Crystal  Symmetry  Functional  Result
calcium bromide  P3̄m1, No. 164  r²SCAN+rVV10  volume of the conventional unit cell 96.48 Å³; number of formula units Z 1; volume per atom 32.16 Å³
Ca2(O2)F2  C2/m  r2SCAN  volume of the conventional unit cell 156.6 Å³; number of atoms in the cell 12; volume per atom 13.05 Å³
HfTiSn₂C₄  P3m1, No. 156  r²SCAN+rVV10  volume of the conventional unit cell 121.9 Å³; number of formula units Z 1
Ni₆NbMo₂SbO₁₇  R3, No. 146  r²SCAN+U+rVV10  volume of the conventional unit cell (hexagonal axes, Z = 3) 946.9 Å³
rocksalt lithium hydride  -  PBE  volume of the conventional unit cell 63.88 Å³; number of atoms in the cell 8
MnIrO₄  I4₁md, No. 109  r²SCANh  volume of the conventional unit cell 236.4 Å³; number of formula units Z 4; volume per atom 9.850 Å³
Ba₂LaAsO₆  Fm3̄m, No. 225  r2SCAN  volume of the conventional unit cell 595.2 Å³; number of atoms in the cell 40
Al2B5  C2/m  r2SCAN  volume of the conventional unit cell 245.6 Å³; number of atoms in the cell 28; volume per atom 8.770 Å³
Mg₅Zr  P1̄, No. 2  r2SCAN  volume of the conventional unit cell (Z = 1) 133.8 Å³; volume per atom 22.30 Å³
Sc₃Au₂Pt  P4/mmm, No. 123  SevenNet-0 (machine-learned potential)  volume of the conventional unit cell 116.1 Å³; number of formula units Z 1; volume per atom 19.35 Å³
LiCuO₂  P2₁/c, No. 14  r2SCAN  volume of the conventional unit cell (16 atoms) 141.9 Å³
YBi3O2S4  Cm  LDA  volume of the conventional unit cell 405.5 Å³; number of atoms in the cell 20; volume per atom 20.27 Å³
ZrV  P4/nmm  r2SCAN  volume of the conventional unit cell 76.72 Å³; number of formula units Z 2
KSr₂Ta₃O₉  P4/mmm, No. 123  r2SCAN  volume of the conventional unit cell (15 atoms) 194.7 Å³
WSeTe  P6₃mc, No. 186  PBE+D3(BJ)  volume of the conventional unit cell 131.5 Å³; number of atoms in the cell 6
Fe₃Co₄Ni₅  P4/mmm, No. 123  MACE-MPA-0 (machine-learned potential)  volume of the conventional unit cell 134.8 Å³; number of formula units Z 1
In₃B₅N₈  P3m1, No. 156  PBE+D3(BJ)  volume of the conventional unit cell 182.7 Å³; number of formula units Z 1; volume per atom 11.42 Å³
GeZr₂C₂Sn  I4̄m2, No. 119  HISS  volume of the conventional unit cell 229.6 Å³; number of formula units Z 2
PdAu₇  Fm3̄m, No. 225  PBEsol  volume of the conventional unit cell 532.3 Å³; number of formula units Z 4
CsCaBiBr₆  P3̄1c, No. 163  HSE06  volume of the conventional unit cell (18 atoms) 792.0 Å³
GaGeSe  R3̄m, No. 166  vdW-DF-cx  volume of the conventional unit cell (hexagonal axes) 435.6 Å³; number of atoms in the cell 18
CuFeGe2N4  Pc  HSE06  volume of the conventional unit cell 180.6 Å³; number of formula units Z 2
BeCu₂PbTe₄  C2, No. 5  PBEsol  volume of the conventional unit cell 433.9 Å³; number of formula units Z 2; volume per atom 27.12 Å³
Co₆NiTa₂Sn₂  P3m1, No. 156  BEEF-vdW  volume of the conventional unit cell 155.0 Å³; number of atoms in the cell 11